DFT results

K2CaCd2S4 (C2/m) by r2SCAN+rVV10 => electron effective mass mn* (density of states) 0.31 m0, electron effective density of states (Nc) at 300 K 4.3e+18 cm^-3, energy separation between the two lowest conduction bands 1.27 eV, effective mass of holes 1.1 m0, valence band DOS mass 2.6 m0, NV (300 K) 1e+20 cm^-3
Pr2Ge2O7 (P1) by r²SCAN => electron effective mass mn* (density of states) 0.45 m0, electron effective density of states (Nc) at 300 K 7.6e+18 cm^-3, energy separation between the two lowest conduction bands 0.73 eV, effective mass of holes 12 m0, valence band DOS mass 13 m0, NV (300 K) 1.2e+21 cm^-3
PbCd(SeO3)2 (R-3) by r²SCAN => electron effective mass mn* (density of states) 0.86 m0, electron effective density of states (Nc) at 300 K 2e+19 cm^-3, energy separation between the two lowest conduction bands 0.77 eV, effective mass of holes 4.9 m0, valence band DOS mass 10 m0, NV (300 K) 8.3e+20 cm^-3
C5H12O4 (I-4) by r2SCAN+rVV10 => electron effective mass mn* (density of states) 1.0 m0, electron effective density of states (Nc) at 300 K 2.5e+19 cm^-3, energy separation between the two lowest conduction bands 2.63 eV, effective mass of holes 4.3 m0, valence band DOS mass 10 m0, NV (300 K) 8.3e+20 cm^-3
KCdVBr6 (C2/c) by r2SCAN+U+rVV10 => electron effective mass mn* (density of states) 10 m0, electron effective density of states (Nc) at 300 K 7.9e+20 cm^-3, E(next same-spin CB) − E(lowest CB) 0.00 eV, effective mass of holes 13 m0, valence band DOS mass 10 m0, NV (300 K) 8.2e+20 cm^-3
Co2FeO4 (Imma) by r2SCAN+U => electron effective mass mn* (density of states) 4.3 m0, electron effective density of states (Nc) at 300 K 2.3e+20 cm^-3, E(next same-spin CB) − E(lowest CB) 0.00 eV, energy separation to the opposite-spin conduction band minimum 0.01 eV, effective mass of holes 1.8 m0, valence band DOS mass 1.4 m0
ZnFeRhO4 (Imma) by r2SCAN+U => electron effective mass mn* (density of states) 6.7 m0, electron effective density of states (Nc) at 300 K 4.3e+20 cm^-3, E(next same-spin CB) − E(lowest CB) 0.17 eV, effective mass of holes 2.7 m0, valence band DOS mass 2.5 m0, NV (300 K) 1e+20 cm^-3
C7H8O5 (C2/c) by r2SCAN+rVV10 => electron effective mass mn* (density of states) 7.4 m0, electron effective density of states (Nc) at 300 K 5.1e+20 cm^-3, energy separation between the two lowest conduction bands 0.00 eV, effective mass of holes 8.2 m0, valence band DOS mass 7.2 m0, NV (300 K) 4.8e+20 cm^-3
Li5CrBr4Cl4 (Cmmm) by r2SCAN+U => electron effective mass mn* (density of states) 12 m0, electron effective density of states (Nc) at 300 K 1e+21 cm^-3, E(next same-spin CB) − E(lowest CB) 0.01 eV, effective mass of holes 1.3 m0, valence band DOS mass 3.5 m0, NV (300 K) 1.6e+20 cm^-3
KSbS2 (C2/c) by r2SCAN+rVV10 => electron effective mass mn* (density of states) 1.4 m0, electron effective density of states (Nc) at 300 K 4.3e+19 cm^-3, energy separation between the two lowest conduction bands 0.00 eV, effective mass of holes 0.85 m0, valence band DOS mass 0.89 m0, NV (300 K) 2.1e+19 cm^-3
RbScGeBr6 (P312) by r2SCAN+rVV10 => electron effective mass mn* (density of states) 20 m0, electron effective density of states (Nc) at 300 K 2.2e+21 cm^-3, energy separation between the two lowest conduction bands 0.00 eV, effective mass of holes 12 m0, valence band DOS mass 13 m0, NV (300 K) 1.1e+21 cm^-3
Sr2Ge (Fm-3m) by r²SCAN => electron effective mass mn* (density of states) 1.4 m0, electron effective density of states (Nc) at 300 K 4e+19 cm^-3, energy separation between the two lowest conduction bands 1.34 eV, effective mass of holes 1.6 m0, valence band DOS mass 5.5 m0, NV (300 K) 3.2e+20 cm^-3
CeNBr (P4/nmm) by r2SCAN+rVV10 => electron effective mass mn* (density of states) 31 m0, electron effective density of states (Nc) at 300 K 4.3e+21 cm^-3, energy separation between the two lowest conduction bands 0.00 eV, effective mass of holes 2.0 m0, valence band DOS mass 8.1 m0, NV (300 K) 5.8e+20 cm^-3
FeAu3O6 (C2/m) by r2SCAN+U => electron effective mass mn* (density of states) 2.3 m0, electron effective density of states (Nc) at 300 K 8.7e+19 cm^-3, E(next same-spin CB) − E(lowest CB) 0.30 eV, effective mass of holes 2.8 m0, valence band DOS mass 3.2 m0, NV (300 K) 1.4e+20 cm^-3
RbNaSn2As2 (P3m1) by r2SCAN+rVV10 => electron effective mass mn* (density of states) 0.51 m0, electron effective density of states (Nc) at 300 K 9.2e+18 cm^-3, energy separation between the two lowest conduction bands 0.68 eV, effective mass of holes 0.36 m0, valence band DOS mass 1.2 m0, NV (300 K) 3.3e+19 cm^-3
Cs2ZrGe3O9 (P6_3/m) by r²SCAN => electron effective mass mn* (density of states) 0.48 m0, electron effective density of states (Nc) at 300 K 8.5e+18 cm^-3, energy separation between the two lowest conduction bands 1.10 eV, effective mass of holes 5.4 m0, valence band DOS mass 11 m0, NV (300 K) 9.2e+20 cm^-3